First-principles data

Crystal	Space group	System	Functional	Theoretical band gap Eg [eV]
MgCdS2	P3m1	-	hybrid DFT (HSE06)	3.0
monoclinic Sr3Zn2As2S2	C2/c	-	hybrid DFT (HSE06)	2.4
hexagonal InBi2	P6/mmm	under uniaxial strain of +1.6% in the [1-100] direction	DFT (LDA)	0.0
orthorhombic C6HCl6N	Pbcm	-	hybrid DFT (HSE06)	4.3
orthorhombic Ga4SnO7	Pmn2_1	-	GW (G0W0@r2SCAN)	4.9
ZnBe2S3	Fdd2	-	hybrid DFT (HSE06)	4.1
tetragonal PdCuIn4	P4/mmm	-	DFT (r2SCAN)	0.0
tetragonal ZrNbO4	I-4m2	-	SCAN	0.0
monoclinic TiPoO4	Cc	-	r2SCANh	3.6
cubic Hf4BN3	Pm-3m	-	LDA+SOC	0.0
Te2SeO7	Pmn21	-	hybrid DFT (HSE06)	4.5
cubic PdAg7	Fm-3m	-	DFT (r2SCAN)	0.0
tetragonal Hf4AlAs	I422	-	DFT (r2SCAN)	0.0
monoclinic Sr(SCN)2	C2/c	-	GW (G0W0@r2SCAN)	6.6
KMnNpO6	P312	-	hybrid DFT (HSE06)	2.9
Cd0.636Mg0.364Se	P6_3mc	statistically disordered mixed crystal	hybrid DFT (HSE06)	2.2
Ga2AlAs3	I-4m2	+1% biaxial strain in the (001) plane	PBEsol+D3(BJ)	0.9
orthorhombic Sc2SeS2	Immm	-	GW (G0W0@r2SCAN)	2.6
monoclinic Cd2Ge2AsP3	C2	-	G0W0 with spin-orbit coupling	1.3
trigonal GeSnC	P-3m1	-	optB88-vdW	0.0
cubic PtSiS	P2_13	start: r²SCAN	GW (G0W0@r2SCAN)	2.0
hexagonal SrZr3N4	P6_3/mmc	-	DFT (r2SCAN)	0.0
trigonal Ba3CoRu2O9	P-3m1	-	hybrid DFT (HSE06)	2.0
rhombohedral Cd4Zn3S6Se	R3m	under 1 GPa	r2SCAN0	2.7
monoclinic Ni(H2PO4)2·2H2O	P2_1/c	-	r2SCAN+U+rVV10	4.8
tetragonal ordered CdS0.8Se0.2	I-4	(100)-oriented surface, 9.3 Å slab	DFT (r2SCAN)	1.4
orthorhombic Ga2GeO5	Pnnm	-	GW (G0W0@r2SCAN)	5.4
cubic Mg2RuH6	Fm-3m	-	hybrid DFT (HSE06)	4.5
tetragonal ScAu4Zn3	P4/mmm	using the TiAu4Zn3 cell parameters	DFT-PBEsol	0.0
rhombohedral Sn5S2Se2Te	R3m	-	hybrid DFT (HSE06)	0.3
tetragonal Cs2ZnCl4	I4/mmm	-	hybrid DFT (HSE06)	4.8
trigonal TeSe2	P-3m1	-	hybrid DFT (HSE06)	0.3